{"compound": "Al2 Ge1 N4 Zn1", "space_group": "#121", "method": "BSE on r2SCAN", "linear dichroism of the N K edge [Mb]": 0.73, "depth of the N K edge's first peak under the conduction band by the Bethe-Salpeter equation [eV]": -1.0}